{"formula": "PuRb₃O₄", "sg": "P2/c", "xc": "r²SCAN", "b-axis hole mass m_h,b [m₀]": 6.4, "[101] hole mass [m₀]": 11}
{"formula": "CsLi2Br3", "sg": "Immm", "xc": "r2SCAN+rVV10", "b-axis hole mass m_h,b [m₀]": 0.71, "a-axis hole mass m_h,a [m₀]": 1.4, "effective hole mass along the crystallographic c axis [m₀]": 2.5}
{"formula": "ThLiCsBr₆", "sg": "P3̄1c", "xc": "r2SCAN+rVV10", "m_h* (ab plane) [m₀]": 9.8, "effective hole mass along the crystallographic c axis [m₀]": 21}
{"formula": "Cs3SbBr6", "sg": "P42/m", "xc": "r2SCAN+rVV10", "m_h* (ab plane) [m₀]": 15, "effective hole mass along the crystallographic c axis [m₀]": 1.5}
{"formula": "AgBa₂TeO₆", "sg": "I4/m", "xc": "r²SCAN", "m_h* (ab plane) [m₀]": 2.5, "effective hole mass along the crystallographic c axis [m₀]": 9.3}
{"formula": "Sc₇NiBr₁₂", "sg": "R3̄", "xc": "r2SCAN+rVV10", "m_h* (ab plane) [m₀]": 5.7, "effective hole mass along the crystallographic c axis [m₀]": 7.5}
{"formula": "BiCa₂K₂Sb", "sg": "P4mm", "xc": "r2SCAN+rVV10", "m_h* (ab plane) [m₀]": 2.9, "effective hole mass along the crystallographic c axis [m₀]": 9.5}
{"formula": "WTl₄O₅", "sg": "I4/m", "xc": "r²SCAN", "m_h* (ab plane) [m₀]": 0.95, "effective hole mass along the crystallographic c axis [m₀]": 0.53}